Simulation summary

Compound	Symmetry	Case	Method	Remark	Result
KO	Cmce	+1.5% strain along the [100] axis, no transverse cell relaxation	LDA	-	me* 0.95 m₀
PdAg7	Fm-3m	-	PBEsol	-	min. optical phonon freq. at Γ (imag. as negative) 80.16 1/cm; total EPC strength λ 0.084; electron mean free path λ (300 K) 65.54 nm
CoSnAs	P21/c	-	r2SCAN+rVV10	-	bulk elastic modulus 113 GPa
Na2PbPuCl8	P2/m	-	r2SCAN+U	-	avg. Bader vol. (Na) 9.7 Å³; avg. Bader vol. (Pb) 25.1 Å³; avg. Bader vol. (Pu) 18.1 Å³; avg. Bader vol. (Cl) 35.4 Å³
C14H8N2Se3	Pca21	at 2 GPa	rVV10	-	me* 2.47 m₀
RbC4O2N2H3S	C2/m	-	r²SCAN	-	me* 3.00 m₀
NbAl	P4/mmm	-	r²SCAN	-	niobium 4d density of states at the Fermi energy per eV per niobium atom 0.80; aluminum 3p density of states at the Fermi energy per eV per aluminum atom 0.13
Co2MoGa	P4/mmm	-	r²SCAN	The state that began with all its spins parallel has lost its moments, and lies 87 meV per spin above this order in r2SCAN, which is far less than parallel spins do in the model. So its spins don't follow the model, and none of these values can be relied on	TN 394 K; TMF 619 K; Weiss temperature -898 K; magnon bandwidth 334 meV; maximum spin-wave velocity 83 km s⁻¹